Formula	Symmetry	Case	Functional	Remark	Magnetic moment per atom [μ_B/atom]
PtPd6Fe	P4/mmm	-	DFT (r2SCAN)	-	0.72
Mo3Nb2Ta	P-3m1	-	DFT (r2SCAN)	-	0.00
Cu6LuO8Br	Fm-3m	-	DFT (r2SCAN)	-	0.12
γ-lithium metaborate	-	-	DFT (r2SCAN)	-	0.00
Na2NiV2O4F6·2H2O	P2_1/c	-	r²SCAN+U	-	0.10
calcium chromate (CaCrO4)	I4_1/amd	-	hybrid DFT (HSE06)	-	0.00
Pt2MnHf	P4/mmm	-	DFT (PBEsol)	-	0.73
RuCrV4	Cmmm	-	DFT (r2SCAN)	-	0.00
Mn3HgSTe3	Amm2	in the HgZn3STe3 lattice	vdW-DF2	-	1.80
YZrCo6B4	P6/mmm	-	DFT (r2SCAN)	the magnetic order is undecided	0.05
Ag2Ni3Rh	Amm2	-	DFT (PBEsol)	-	0.39
C22H32CuF2N4O6	P-1	-	r²SCAN+rVV10	-	0.01
MnCu2O5	P-1	-	r²SCAN+U	-	0.00
B1 iron(II) oxide	-	-	AM05	in its own antiferromagnetic order	0.00
Ir2GaAl	Fm-3m	-	DFT (r2SCAN)	-	0.00
IrCo3	Pm-3m	-	DFT (r2SCAN)	-	1.75
BaPu(BO3)2	R-3	-	DFT (r2SCAN)	-	0.40
uranium dioxide (UO2)	Fm-3m	-	hybrid DFT (HSE06)	in its own antiferromagnetic order	0.00
brownmillerite-type AlMnSr2O5	-	-	r²SCAN+U	-	0.00
Ba3NiSb2O9	P63mc	-	r²SCAN+U	in its own antiferromagnetic order	0.00
(100) CoIr4Ru4 surface	I4/mmm	slab thickness = 8.0 Å	DFT (r2SCAN)	-	0.32
HfOBr2	Immm	-	vdW-DF-cx	-	0.00
SnAlAgSe4	Imma	-	hybrid DFT (HSE06)	-	0.00
SnAgNiPd	I-4m2	in the PdNiCuSn lattice	HSEsol	-	0.02